DFT results

YSn<sub>2</sub>Se<sub>4</sub> (yttrium tin selenide) [Cmcm]; r2SCAN+rVV10; V/N: 26.2 Å3/atom
C22H36CuN6O12 [P-1]; r2SCAN+rVV10; m<sub>e</sub>* (DOS): 6.9 m_e; effective DOS N<sub>c</sub> (T = 300 K): 4.5e+20 per cm³; gap to the next-higher conduction band in the same spin channel: 1.20 eV; energy separation to the opposite-spin conduction band minimum: 1.25 eV; valence-band density-of-states effective mass: 12 m_e; valence band effective density of states N<sub>v</sub> at 300 K: 1e+21 per cm³
intermetallic MnRh<sub>4</sub>AuGa<sub>2</sub> [P4/mmm]; r2SCAN + spin-orbit coupling; spin magnetization μ₀M: 0.57 T
PbMg<sub>4</sub>Se<sub>5</sub> (lead magnesium selenide) [Imm2], on the lattice of PbCd4Se5; DFT-PBEsol (remark: without LO-TO splitting); top zone-centre optical mode: 282 cm^-1